TaRu2Cu in Fm-3m
functional: DFT (PBEsol)
N(E) within ~0.2 eV of EF: 1.253 states/eV per atom
mean Fermi speed: 3.034 10⁵ m/s
shear modulus (VRH average): 80.27 GPa
Hill-averaged Young's modulus: 218.1 GPa
C11: 306.9 GPa
C12: 232.9 GPa

rhombohedral ZrSrSb2 in No. 166, on the lattice of SrTiSb2
functional: hybrid DFT (HSE06)
N(E) within ~0.2 eV of EF: 0.160 states/eV per atom
mean Fermi speed: 7.188 10⁵ m/s

hexagonal IrRu3 in No. 187
functional: vdW-DF-cx
N(E) within ~0.2 eV of EF: 0.768 states/eV per atom
mean Fermi speed: 6.071 10⁵ m/s

tetragonal GaInCo2Ir2Hf2 in No. 115, +1% biaxial strain in the (001) plane
functional: OFR2
N(E) within ~0.2 eV of EF: 0.615 states/eV per atom

trigonal Ti2Hf2O in No. 164, on the lattice of Hf2Zr2O
functional: hybrid DFT (HSE06)
N(E) within ~0.2 eV of EF: 0.638 states/eV per atom

orthorhombic MoW4C5 in No. 38
functional: AM05
N(E) within ~0.2 eV of EF: 0.162 states/eV per atom

tetragonal Au2TiHf in No. 99, at 2.5 GPa
functional: DFT (r2SCAN)
N(E) within ~0.2 eV of EF: 0.482 states/eV per atom
mean Fermi speed: 4.649 10⁵ m/s

cubic Ir3SmB in No. 221
functional: WC
N(E) within ~0.2 eV of EF: 1.802 states/eV per atom
spin polarisation of the electronic states near the Fermi level: 71.53 %
maximum atom-resolved spin moment: 5.224 μ_B

tetragonal NiFeIr2 in No. 119
functional: r2SCAN+rVV10
N(E) within ~0.2 eV of EF: 0.830 states/eV per atom
mean Fermi speed: 2.781 10⁵ m/s
spin polarisation of the electronic states near the Fermi level: 3.08 %
maximum atom-resolved spin moment: 3.137 μ_B

RhRu6Pt in P-6m2
functional: PBEsol+SOC
N(E) within ~0.2 eV of EF: 1.009 states/eV per atom

Ca4RhAg3 in R-3m
functional: DFT (PBEsol)
N(E) within ~0.2 eV of EF: 0.483 states/eV per atom
shear modulus (VRH average): 22.07 GPa
Hill-averaged Young's modulus: 57.61 GPa
C11: 80.74 GPa
C12: 36.46 GPa
C13: 30.69 GPa

TaNbRu3 in Cmcm
functional: DFT-LDA
N(E) within ~0.2 eV of EF: 0.695 states/eV per atom